Computed values

According to rMS-RPBEl, cubic RhGe₂ (rhodium germanide) (space group Fm3̄m) has a volume of the unit cell of 205.1 Å³ and a number of formula units Z of 4.
According to DFT-PBEsol, monoclinic intermetallic LaPdAuSn₂ (space group P2₁/m) has a volume of the unit cell of 228.3 Å³ and a number of atoms in the cell of 10.
At the DFT (r2SCAN) level, orthorhombic Co₆Ge₅Al (space group Cmmm) shows a volume of the unit cell of 286.4 Å³ and a number of atoms in the cell of 24.
At the DFT (r2SCAN) level, tetragonal Ti₄NbC₄ (titanium niobium carbide) (space group I4/m) shows a volume of the unit cell of 206.8 Å³ and a number of formula units Z of 2.
According to r2SCAN+rVV10, monoclinic CuAlI₂Br₂ (space group C2) has a volume of the unit cell (Z = 2) of 384.8 Å³.
At the MACE-MPA-0 (machine-learned potential) level, rhombohedral AlIn₃Sb₃As (space group R3m) shows a volume of the unit cell (hexagonal axes) of 786.2 Å³, a number of formula units Z of 3 and a volume per atom of 32.76 Å³.
At the DFT (r2SCAN) level, CeEuNi2Sn4 (space group Amm2) shows a volume of the unit cell of 371.8 Å³ and a number of atoms in the cell of 16.
At the DFT (r2SCAN) level, trigonal Ni₄₈Ag₁₃Ge₁₇ (nickel silver germanide) (space group P3) shows a volume of the unit cell (78 atoms) of 962.5 Å³ and a volume per atom of 12.34 Å³.
At the PET-OMat-S (machine-learned potential) level, rhombohedral intermetallic Ir₃Co₄ (space group R3m) shows a volume of the unit cell (hexagonal axes, Z = 3) of 267.6 Å³.
According to r2SCAN+rVV10, tetragonal Na₂SrNb₂O₇ (sodium strontium niobium oxide) (space group I4/mmm) has a volume of the unit cell of 316.3 Å³ and a number of atoms in the cell of 24.
At the PBE0 level, Na7Be8GaCmO4(AsO4)7 (space group C2) shows a volume of the unit cell of 1388 Å³ and a number of atoms in the cell of 112.
At the DFT (r2SCAN) level, FePt5Bi (space group P4/mmm) shows a volume of the unit cell of 121.8 Å³, a number of atoms in the cell of 7 and a volume per atom of 17.40 Å³.
At the hybrid DFT (HSE06) level, trigonal intermetallic CuAu (space group P3̄m1) shows a volume of the unit cell (4 atoms) of 60.81 Å³.
According to PET-OMat-S (machine-learned potential), monoclinic Sc₃In₃Y₂N₈ (scandium indium yttrium nitride) (space group Pm) has a volume of the unit cell of 206.9 Å³ and a number of formula units Z of 1.
At the PET-OMat-S (machine-learned potential) level, tetragonal intermetallic Pd₅CuSn₄ (space group P4/mmm) shows a volume of the unit cell (10 atoms) of 178.6 Å³.
At the r2SCAN+rVV10 level, monoclinic CuRhTe₄ (copper rhodium telluride) (space group P2/m) shows a volume of the unit cell (Z = 1) of 149.3 Å³ and a volume per atom of 24.88 Å³.
According to DFT (r2SCAN), Sc3Pt2Ga (space group Immm) has a volume of the unit cell of 225.5 Å³, a number of formula units Z of 2 and a volume per atom of 18.79 Å³.
At the r2SCAN+SOC level, tetragonal ordered Ge₀.₉Si₀.₁ (space group I4̄) shows a volume of the unit cell (20 atoms) of 450.3 Å³.
According to DFT (LDA), trigonal Ga₄TeSeS₂ (space group P3m1) has a volume of the unit cell of 187.8 Å³ and a number of atoms in the cell of 8.
According to SG4, orthorhombic GaAl₂As₃ (gallium aluminum arsenide) (space group Immm) has a volume of the unit cell (Z = 2) of 218.1 Å³.
According to SCAN+rVV10, orthorhombic BaTiP₂ (barium titanium phosphide) (space group Cmcm) has a volume of the unit cell (Z = 4) of 385.1 Å³ and a volume per atom of 24.07 Å³.
At the HSEsol+SOC level, tetragonal intermetallic Ta₂Mn (space group I4/mmm) shows a volume of the unit cell of 91.07 Å³ and a number of formula units Z of 2.
According to DFT (r2SCAN), cubic LiCu₂Si (lithium copper silicide) (space group Fm3̄m) has a volume of the unit cell (16 atoms) of 185.3 Å³ and a volume per atom of 11.58 Å³.
According to HSE06+D3, rhombohedral ZnInAsSe (space group R3m) has a volume of the unit cell (hexagonal axes) of 299.5 Å³ and a number of formula units Z of 3.